Compound & Space group & Case & Method & Remark & Formation energy for E$_{F}$ in the middle of the band gap [eV] \\
\hline
double perovskite Sr$_{2}$InNbO$_{6}$ & #14 & $\mathrm{F_{O}}$ center, 4e site at (0.26, 0.73, 0.46), most favorable growth conditions for the defect & r2SCAN with HSE06 band edges & further charges may be stable & 0.09 \\
Cu$_{2}$HgGeTe$_{2}$Se$_{2}$ & #5 & $\mathrm{Al_{Ge}}$ center, in the growth limit that most favours this defect & r2SCAN+rVV10 with HSE06 band edges & - & 0.60 \\
dicalcium germanate & #62 & $\mathrm{Li_{Ca}}$ center, Wyckoff site 4a, (x, y, z) = (0, 0, 0), atomic chemical potentials minimizing the defect formation energy & r2SCAN with HSE06 band edges & further charges may be stable & 0.66 \\
Sr$_{2}$Zr$_{7}$O$_{16}$ & #148 & $\mathrm{O_{i}}$ center, in the growth limit that most favours this defect & r2SCAN with HSE06 band edges & further charges may be stable & 0.58 \\
chalcopyrite copper aluminum telluride & - & $\mathrm{Si_{Al}}$ center, in the growth limit that most favours this defect & r2SCAN+rVV10 with HSE06 band edges & - & 1.09 \\
ordered Mg$_{0.5}$Cd$_{0.5}$Se & #156 & $\mathrm{N_{Se}}$ center, Wyckoff 1b, x = 1/3, y = 2/3, z = 0.11, at the chemical potential limit most favourable to the defect & r2SCAN+rVV10 with HSE06 band edges & - & 2.32 \\
sinoite (disilicon dinitride oxide) & - & $\mathrm{S_{N}}$ center, in the growth limit that most favours this defect & r2SCAN with HSE06 band edges & - & 2.65 \\
Y$_{4}$N$_{2}$S$_{3}$ & #58 & $\mathrm{Er_{Y}}$ center, 4g (0.21, 0.44, 0), in the defect's most favourable growth limit & r2SCAN with HSE06 band edges & - & 0.17 \\
ordered Ba$_{0.25}$Sr$_{0.75}$F$_{2}$ & #221 & $\mathrm{La_{Sr}}$ center, in the growth limit that most favours this defect & r2SCAN with HSE06 band edges & further charges may be stable & -2.76 \\
delafossite copper(I) gallium oxide & - & $\mathrm{Ni_{Cu}}$ center, in the growth limit that most favours this defect & r2SCAN with HSE06 band edges & - & 1.55 \\
ordered Ge$_{0.1875}$Si$_{0.8125}$ & #1 & $\mathrm{B_{Ge}}$ center, Wyckoff site 1a, (x, y, z) = (0, 0, 0), atomic chemical potentials minimizing the defect formation energy & r2SCAN with HSE06 band edges & - & 0.69 \\
Cu2HgSiSe2S2 & Fmm2 & Se vacancy, in the growth that favours it most & r2SCAN with HSE06 band edges & - & 1.12 \\
Ni$_{2}$Sc$_{2}$O$_{7}$ & #227 & $\mathrm{Ni_{Sc}}$ center, at the chemical potentials of the host's decomposition phases & r2SCAN with HSE06 band edges & - & 1.25 \\
LaAs2 & Cc & Sn on As's site, site 4a at 0.31 0.03 0.68, in the growth that favours it most & r2SCAN with HSE06 band edges & - & 1.06 \\
Lu2Si2O7 & C2/m & interstitial Si, in the growth that favours it most & r2SCAN with HSE06 band edges & further charges may be stable & 3.45 \\
α-GeTe & R3m & N on Te's site, in the growth that favours it most & r2SCAN+rVV10 with HSE06 band edges & - & 2.02 \\
pre-perovskite PbTiO3 & I4/m & V on Ti's site, in the growth that favours it most & r2SCAN with HSE06 band edges & - & 0.00 \\
wolframite indium orthotantalate & - & $\mathrm{Sn_{In}}$ center, in the growth limit that most favours this defect & r2SCAN with HSE06 band edges & - & -0.70 \\
lutetium digermanate & #2 & $\mathrm{V_{Ge}}$ center, Wyckoff 2i, x = 0.3, y = 0.33, z = 0.73, growth conditions giving the defect its lowest formation energy & r2SCAN with HSE06 band edges & further charges may be stable & 5.38 \\
Mg$_{2}$ZnSe$_{2}$S & #36 & $\mathrm{H_{i}}$ center, in the growth limit that most favours this defect & r2SCAN with HSE06 band edges & - & 1.95 \\
Na$_{3}$Tm$_{2}$InSe$_{6}$ & #12 & $\mathrm{Eu_{Na}}$ center, 4g (0, 0.33, 0), in the defect's most favourable growth limit & r2SCAN+rVV10 with HSE06 band edges & further charges may be stable & -0.01 \\
Ba$_{3}$ZnON$_{2}$ & #123 & $\mathrm{V_{O}}$ center, in the growth limit that most favours this defect & r2SCAN with HSE06 band edges & further charges may be stable & 0.30 \\
MgBeS$_{2}$ & #122 & $\mathrm{F_{S}}$ center, in the growth limit that most favours this defect & r2SCAN with HSE06 band edges & - & 0.67 \\
La$_{3}$AgO$_{6}$ & #10 & $\mathrm{Zr_{La}}$ center, Wyckoff position 2n (0.39, 0.5, 0.23), in equilibrium with the host's decomposition products & r2SCAN with HSE06 band edges & further charges may be stable & 0.98 \\
Ca2Al2O5 & Ima2 & Cl on O's site, site 8c at 0.14 0.06 0.48, in the growth that favours it most & r2SCAN with HSE06 band edges & - & 2.34 \\
cubic BAs & F-43m & Ge on As's site, in the growth that favours it most & r2SCAN with HSE06 band edges & - & 0.88 \\
wurtz-stannite CZSiS & - & $\mathrm{V_{Cu}}$ center, in the growth limit that most favours this defect & r2SCAN with HSE06 band edges & - & -0.32 \\
Ca$_{4}$MgSi$_{2}$N$_{6}$ & #70 & $\mathrm{Li_{Ca}}$ center, 16g (0.12, 0.12, 0.47), in the defect's most favourable growth limit & r2SCAN with HSE06 band edges & further charges may be stable & 0.82 \\
Cs$_{2}$Ni$_{3}$S$_{4}$ & #194 & $\mathrm{Li_{i}}$ center, in the growth limit that most favours this defect & r2SCAN+rVV10 with HSE06 band edges & further charges may be stable & 1.37 \\
InAsS$_{3}$ & #36 & $\mathrm{Se_{As}}$ center, in the growth limit that most favours this defect & r2SCAN+rVV10 with HSE06 band edges & further charges may be stable & 0.85 \\
Mg2Zn3SeS4 & I-4m2 & Zn vacancy, site 2a at 0 0 0, in the growth that favours it most & r2SCAN with HSE06 band edges & further charges may be stable & 1.78 \\
RuP3 & P-1 & Ru vacancy, site 2i at 0.27 0.07 0.63, in the growth that favours it most & r2SCAN with HSE06 band edges & further charges may be stable & 3.48 \\